r²SCAN+U predicts that BaYNiO4 (P4/nmm) has a unit-cell volume of 190.7 Å³, a number of formula units Z of 2 and a volume per atom of 13.62 Å³. PET-OMAD-S (machine-learned potential) predicts that bcc elemental thallium has a unit-cell volume of 56.98 Å³ and a number of atoms in the cell of 2. PBE+D3(BJ) gives Hf4S5Se3 (P3m1) a unit-cell volume of 271.7 Å³, a number of formula units Z of 1 and a volume per atom of 22.64 Å³. r²SCAN gives Tb11Ni4Zn9 (Cmmm) a unit-cell volume of 1006 Å³ and a number of formula units Z of 2. revTPSS predicts that Ta5W (C2/m) has a unit-cell volume (Z = 2) of 207.1 Å³. r²SCAN+rVV10 predicts that TlYSe2 (P6_3/mmc) has a unit-cell volume of 228.3 Å³ and a number of atoms in the cell of 8. HSE06+D3 gives MgSnF4 (C2) a unit-cell volume of 333.6 Å³, a number of formula units Z of 4 and a volume per atom of 13.90 Å³. r²SCAN+U predicts that Cu2ZnMnIn2O6 (Pc) has a unit-cell volume (24 atoms) of 319.2 Å³ and a volume per atom of 13.30 Å³. r²SCAN gives ZnSiAs2 (zinc silicon diarsenide) (P-42c) a unit-cell volume of 343.0 Å³ and a number of atoms in the cell of 16. r²SCAN+rVV10 gives C12H9BrN2 (P-1) a unit-cell volume of 493.9 Å³ and a number of atoms in the cell of 48. MACE-MPA-0 (machine-learned potential) predicts that MnAgAl2 (P4/mmm) has a unit-cell volume (4 atoms) of 58.96 Å³ and a volume per atom of 14.74 Å³. SevenNet-l3i5 (machine-learned potential) gives CO2 (carbon dioxide) (P6_222) a unit-cell volume of 75.36 Å³ and a number of atoms in the cell of 9. r²SCAN+rVV10 gives Sn3TeSe2 (P-3m1) a unit-cell volume of 169.8 Å³ and a number of atoms in the cell of 6. r²SCAN predicts that Ba2B2O5 (P21/c) has a unit-cell volume (36 atoms) of 579.6 Å³ and a volume per atom of 16.10 Å³. PBE gives rock-salt cadmium(II) telluride a unit-cell volume of 230.4 Å³ and a number of atoms in the cell of 8. HSE06 gives NiScRhO5 (Cc) a unit-cell volume (32 atoms) of 349.8 Å³. r²SCAN predicts that HoFe4P2 (P4_2/mnm) has a unit-cell volume (14 atoms) of 192.2 Å³ and a volume per atom of 13.73 Å³. r²SCAN+rVV10 predicts that NiO (nickelous oxide) (P4/nmm) has a unit-cell volume (Z = 2) of 40.93 Å³ and a volume per atom of 10.23 Å³. r²SCAN gives Sc3AlO6 (Ia-3) a unit-cell volume (80 atoms) of 885.6 Å³ and a volume per atom of 11.07 Å³. PBEsol predicts that V8Zn (I4/mmm) has a unit-cell volume of 234.9 Å³ and a number of atoms in the cell of 18. PBEsol predicts that Pb2HfTiO6 (P4mm) has a unit-cell volume of 133.5 Å³ and a number of atoms in the cell of 10. PET-OMat-S (machine-learned potential) gives YLi2Ga2 (I4/mmm) a unit-cell volume of 187.0 Å³ and a number of atoms in the cell of 10. MS1 predicts that Hf6GaBi2 (P-62m) has a unit-cell volume (9 atoms) of 194.1 Å³ and a volume per atom of 21.57 Å³. r²SCAN predicts that Cd2SnSe4 (Fmm2) has a unit-cell volume of 840.4 Å³ and a number of atoms in the cell of 28. r²SCAN predicts that α-Ga4GeO8 (C2/m) has a unit-cell volume of 282.1 Å³ and a number of formula units Z of 2. r²SCAN gives CuMnO3 (Cm) a unit-cell volume (40 atoms) of 367.6 Å³. HSE06+D3(BJ) predicts that SiO2 (silicon(IV) oxide) (P-3m1) has a unit-cell volume of 27.39 Å³ and a number of formula units Z of 1. r²SCAN predicts that CeHSe (P63/mmc) has a unit-cell volume (6 atoms) of 114.2 Å³. r²SCAN predicts that PtGe (P3m1) has a unit-cell volume of 112.0 Å³ and a number of atoms in the cell of 6. PBEsol predicts that Sc3N2 (R-3m) has a unit-cell volume (hexagonal axes, 15 atoms) of 209.0 Å³. HSE06 gives CuNiGe4 (R-3m) a unit-cell volume (hexagonal axes) of 290.6 Å³ and a number of formula units Z of 3. PBEsol+D3 predicts that Cs4Cu4Te3Se (Cm) has a unit-cell volume of 906.4 Å³ and a number of formula units Z of 2.